Calculated properties

compound; space group; theory; remark; result
Zn₂(HPO₃)₂·5H₂O; P-1; r2SCAN; -; "cell volume V 532.4 Å³; number of atoms in the cell 54; volume per atom 9.860 Å³"
Bi2Te3-type indium(III) telluride; -; LDA; -; "conventional cell volume (hexagonal axes) 439.9 Å³; number of atoms in the cell 15"
Sr₃Ga₂Sn₂; Immm; r2SCAN; -; "cell volume 433.4 Å³; number of formula units Z 2"
Li₂La₂Pr₄Ga; I4/mmm; PBEsol; -; "conventional cell volume 517.1 Å³; number of atoms in the cell 18"
Sc₅Hf; C2/m; r2SCAN; -; unit cell volume (Z = 2) 294.2 Å³
NaLi2CoH6; P-3m1; r2SCAN; -; "cell volume V 103.6 Å³; number of formula units Z 1"
TiTa4Mo5; P4/mmm; PET-OMAD-S (machine-learned potential); -; "unit cell volume 161.2 Å³; number of formula units Z 1"
In₃BN₂P₂; P3m1; MS1; -; "volume of the unit cell 137.3 Å³; number of formula units Z 1"
TlNdSe₂; R-3m; HSE06+D3; -; volume of the unit cell (hexagonal axes, 12 atoms) 351.2 Å³
LiMnF4; I41/amd; PBE; not the ground state; "volume of the conventional unit cell 282.1 Å³; number of atoms in the cell 24"
FeRh₂Pt₃; P3m1; PBEsol; -; "cell volume V 84.14 Å³; number of formula units Z 1"
Cu₂Ta₂Se₅; P2; r²SCAN+rVV10; -; unit cell volume (Z = 8) 1568 Å³
Sc2ZrGe3; Cmcm; r2SCAN; -; "unit-cell volume (Z = 4) 455.0 Å³; volume per atom 18.96 Å³"
Ba₂MgBi₂; Ibam; HSE06; -; unit cell volume (20 atoms) 792.9 Å³
Hf₂RuGe₂; P4/mbm; LDA; -; volume of the conventional unit cell (Z = 2) 164.5 Å³
Ge3Si3N8; C2; PBE; -; conventional cell volume (28 atoms) 300.4 Å³
MgAlIn₂; I-4m2; MACE-MPA-0 (machine-learned potential); -; "unit cell volume 183.1 Å³; number of formula units Z 2; volume per atom 22.89 Å³"
Ag₂SnSe₂Te; Cmc2₁; r²SCANh; -; "volume of the conventional unit cell 712.6 Å³; number of atoms in the cell 24"
VPd₂Cu; I4/mmm; r2SCAN; -; "cell volume V 110.2 Å³; number of formula units Z 2"
InCrBr₆; C2; r²SCAN+U+rVV10; -; "cell volume V (Z = 2) 462.4 Å³; volume per atom 28.90 Å³"
TaNiSi; Pnma; r2SCAN; -; "conventional cell volume 158.8 Å³; number of atoms in the cell 12"
tricobalt boride (Co₃B); I-4; r2SCAN; -; unit cell volume (32 atoms) 293.8 Å³
KNa₂H₃; Immm; LDA; -; "unit cell volume 191.0 Å³; number of atoms in the cell 12"
Ca₆GaSi₂; Immm; r2SCAN; -; "cell volume V 1042 Å³; number of atoms in the cell 36"